mercury(II) molybdate (HgMoO$_{4}$) (space group #15) / r²SCAN / lowest Γ-point phonon frequency excluding acoustic modes (imaginary reported as negative): 64.05 cm⁻¹ / mean electronic dielectric constant ε$_{∞}$: 4.952 / long-wavelength index of refraction (isotropic average): 2.225
SrAl2(P2O7)2 (space group P-1) / r²SCAN / mean atoms-in-molecules (AIM) basin volume for Sr: 17.8 Å3 / mean atoms-in-molecules (AIM) basin volume for Al: 3.2 Å3 / mean atoms-in-molecules (AIM) basin volume for P: 2.7 Å3 / mean atoms-in-molecules (AIM) basin volume for O: 14.6 Å3
VTc2Ga (space group Fm-3m) / r²SCAN+rVV10 / total magnetic moment per atom: 0.00 μB/atom
Zn$_{2}$Pt$_{4}$HfMg (space group #123) / r²SCAN / per-atom electron population of the occupied Hf(5d) states: 3.1 / E$_{F}$-referenced center of mass of the occupied Hf 5d partial DOS: -3.72 eV / per-atom electron population of the occupied Pt(5d) states: 9.2 / E$_{F}$-referenced center of mass of the occupied Pt 5d partial DOS: -3.64 eV / per-atom electron population of the occupied Zn(3d) states: 10 / E$_{F}$-referenced center of mass of the occupied Zn 3d partial DOS: -7.52 eV
wolframite-type nickel molybdate, Pd substitutional on Mo, 1-in-4 replacement / HSE06 / total spin magnetic moment of the cell: 6 μB / maximum atom-resolved spin moment: 1.629 μB
Zn$_{5}$Co$_{2}$Y (space group #71) / r²SCAN / bulk resistivity times mean free path along the axis where the product is largest: 22.3 ×10⁻¹⁶ Ω m²
stannite Cu2HgSiTe4 (space group I-42m), temperature: 300 / Boltzmann equation in PET-MAD, on a structure that the potential relaxed and DFT didn't / average phonon thermal conductivity at 300 K from Boltzmann transport with an ML potential: 2.96 W/(m K) / lattice thermal conductivity along the most conductive direction at 300 K from the Boltzmann transport equation with a machine-learned potential: 3.06 W/(m K) / lowest principal lattice thermal conductivity (LTC) at 300 K from a phonon BTE calculation with a machine learning potential (MLP): 2.77 W/(m K) / κ$_{L}$ anisotropy (max/min) at 300 K from the phonon BTE with an ML potential: 1.11 / κ$_{L}$,avg (300 K, isotopically pure, BTE, MLIP): 2.99 W/(m K) / phonon ⟨Γ/ω⟩ at 300 K (MLIP, BTE): 1.84 %
Pt$_{4}$Ni$_{3}$Nb (space group #139) / r²SCAN / mean atoms-in-molecules (AIM) basin volume for Nb: 11.4 Å3 / mean atoms-in-molecules (AIM) basin volume for Ni: 10.5 Å3 / mean atoms-in-molecules (AIM) basin volume for Pt: 17.0 Å3
amorphous lanthanum-aluminum-oxygen (20 at.% La, 20 at.% Al and 60 at.% O), N substitutional on O / HSE06 (remark: this method failed its lab check; a learned potential made the glass) / site-to-site standard deviation of the ε(+1/0) transition level relative to the valence band maximum: 0.56 eV / site-to-site standard deviation of the ε(0/-1) transition level relative to the valence band maximum: 0.17 eV / site-to-site standard deviation of the ε(+1/-1) transition level relative to the valence band maximum: 0.25 eV
Al$_{3}$Ga$_{2}$Hf$_{2}$ (space group #12) / r²SCAN / Re ε$_{r}$ at 633 nm wavelength: 6.0 / imaginary permittivity ε″ at 633 nm: 21
Sn$_{3}$CaF$_{12}$ (space group #1) / r²SCAN / formation energy: -2.95 eV/atom
Rh$_{2}$RuSc$_{3}$Ge$_{3}$ (space group #38), 99Ru Mössbauer effect / r²SCAN / Ru isomer shift δ (vs. Ru metal): -0.37 mm/s / eQV_zz(Ru): 0.54 mm/s / EFG V$_{zz}$ (Ru): 6.92 ×10²¹ V/m² / Ru quadrupolar asymmetry parameter η$_{Q}$: 0.26
AlBa$_{3}$ (space group #63) / r²SCAN / elastic stiffness C11: 18.3 GPa / elastic stiffness C12: 10.7 GPa / elastic stiffness C13: 7.1 GPa / elastic stiffness C22: 17.9 GPa / elastic stiffness C23: 5.9 GPa / elastic stiffness C33: 18.8 GPa
Au$_{2}$CuF$_{8}$ (space group #14), (010)-oriented surface, F-terminated, with Au beneath / r²SCAN / surface formation energy: 0.34 J/m^2
Zn$_{2}$Au$_{9}$Ca$_{3}$ (space group #71) / r²SCAN / PDOS(E$_{F}$) of calcium 3d orbitals per eV per atom of Ca: 0.33 / PDOS(E$_{F}$) of gold 5d orbitals per eV per atom of Au: 0.064 / PDOS(E$_{F}$) of zinc 3d orbitals per eV per atom of Zn: 0.005
amorphous germanium-oxygen (33.3 at.% Ge and 66.7 at.% O), Re substitutional on Ge, site average / HSE06 (remark: this method failed its lab check; a learned potential made the glass) / Anderson effective correlation energy U for the +1 charge state: 1.56 eV / Anderson effective correlation energy U for the 0 charge state: 0.66 eV